Calculated properties

compound; symmetry; theory; result
tetragonal BaPdTe; I4₁md; r²SCAN+rVV10; "density of states effective mass for electrons 0.28 m_e; NC (300 K) 3.7e+18 cm^-3; splitting between the lowest and second-lowest conduction bands 0.74 eV; hole effective mass mh* 0.41 m_e; m*_DOS,h 2.1 m_e; Nv at room temperature 7.5e+19 cm^-3"
rhombohedral Mg₂InUS₆; R3; r2SCAN; "density of states effective mass for electrons 0.94 m_e; NC (300 K) 2.3e+19 cm^-3; ΔE to next CB (same spin) 0.42 eV; separation between the spin-up and spin-down conduction band minima 0.40 eV; m*_DOS,h 28 m_e; Nv at room temperature 3.7e+21 cm^-3"
CuNi9O10; P-1; r²SCAN+U; "density of states effective mass for electrons 4.0 m_e; NC (300 K) 2e+20 cm^-3; ΔE to next CB (same spin) 1.83 eV; separation between the spin-up and spin-down conduction band minima 1.75 eV; hole effective mass mh* 8.5 m_e; m*_DOS,h 8.1 m_e"
Cs2NaBrF6; I4/mmm; r2SCAN; "density of states effective mass for electrons 10 m_e; NC (300 K) 8e+20 cm^-3; splitting between the lowest and second-lowest conduction bands 0.00 eV; hole effective mass mh* 3.8 m_e; m*_DOS,h 14 m_e; Nv at room temperature 1.3e+21 cm^-3"
Li2CeO3; Cmmm; r2SCAN; "density of states effective mass for electrons 26 m_e; NC (300 K) 3.3e+21 cm^-3; splitting between the lowest and second-lowest conduction bands 0.07 eV; hole effective mass mh* 1.1 m_e; m*_DOS,h 3.4 m_e; Nv at room temperature 1.5e+20 cm^-3"
tetragonal PaUO₄; I4₁/amd; r²SCAN+U; "density of states effective mass for electrons 3.5 m_e; NC (300 K) 1.6e+20 cm^-3; ΔE to next CB (same spin) 0.15 eV; separation between the spin-up and spin-down conduction band minima 0.19 eV; hole effective mass mh* 7.3 m_e; m*_DOS,h 11 m_e"
Sr2LuSbO6; C2/m; r2SCAN; "density of states effective mass for electrons 0.40 m_e; NC (300 K) 6.4e+18 cm^-3; splitting between the lowest and second-lowest conduction bands 1.68 eV; hole effective mass mh* 1.7 m_e; m*_DOS,h 2.7 m_e; Nv at room temperature 1.1e+20 cm^-3"
monoclinic Na₂Co₂MnO₆; C2/m; r²SCAN+U; "density of states effective mass for electrons 3.2 m_e; NC (300 K) 1.5e+20 cm^-3; ΔE to next CB (same spin) 0.13 eV; separation between the spin-up and spin-down conduction band minima 0.48 eV; hole effective mass mh* 3.8 m_e; m*_DOS,h 6.4 m_e"
orthorhombic SrPb₄S₅; Immm; r²SCAN+rVV10; "density of states effective mass for electrons 1.3 m_e; NC (300 K) 3.8e+19 cm^-3; splitting between the lowest and second-lowest conduction bands 0.16 eV; hole effective mass mh* 0.26 m_e; m*_DOS,h 0.41 m_e; Nv at room temperature 6.6e+18 cm^-3"
orthorhombic CaZnSiO₄; Cmcm; r2SCAN; "density of states effective mass for electrons 0.41 m_e; NC (300 K) 6.6e+18 cm^-3; splitting between the lowest and second-lowest conduction bands 2.39 eV; hole effective mass mh* 3.7 m_e; m*_DOS,h 6.1 m_e; Nv at room temperature 3.8e+20 cm^-3"
triclinic BOS; P1; r²SCAN+rVV10; "density of states effective mass for electrons 3.8 m_e; NC (300 K) 1.8e+20 cm^-3; splitting between the lowest and second-lowest conduction bands 2.63 eV; hole effective mass mh* 0.91 m_e; m*_DOS,h 0.97 m_e; Nv at room temperature 2.4e+19 cm^-3"
CaInP; Pnma; r²SCAN+rVV10; "density of states effective mass for electrons 2.6 m_e; NC (300 K) 1e+20 cm^-3; splitting between the lowest and second-lowest conduction bands 0.00 eV; hole effective mass mh* 0.23 m_e; m*_DOS,h 0.80 m_e; Nv at room temperature 1.8e+19 cm^-3"
trigonal MnHfBr₆; P3̄1c; r²SCAN+U+rVV10; "density of states effective mass for electrons 9.0 m_e; NC (300 K) 6.8e+20 cm^-3; ΔE to next CB (same spin) 0.01 eV; hole effective mass mh* 8.5 m_e; m*_DOS,h 16 m_e; Nv at room temperature 1.6e+21 cm^-3"
Rb2Ni2CoS4; Fmmm; r2SCAN; "density of states effective mass for electrons 1.8 m_e; NC (300 K) 6e+19 cm^-3; ΔE to next CB (same spin) 0.29 eV; separation between the spin-up and spin-down conduction band minima 0.11 eV; hole effective mass mh* 3.9 m_e; m*_DOS,h 3.9 m_e"
cubic YbCoH₃; Pm3̄m; r2SCAN; "density of states effective mass for electrons 5.2 m_e; NC (300 K) 3e+20 cm^-3; ΔE to next CB (same spin) 0.82 eV; hole effective mass mh* 46 m_e; valence-band separation Ev1 − Ev2 within the VBM spin channel 0.00 eV"
monoclinic RbZnBrCl₂; P2₁/m; r²SCAN+rVV10; "density of states effective mass for electrons 0.43 m_e; NC (300 K) 7.1e+18 cm^-3; splitting between the lowest and second-lowest conduction bands 0.63 eV; hole effective mass mh* 3.1 m_e; m*_DOS,h 5.6 m_e; Nv at room temperature 3.3e+20 cm^-3"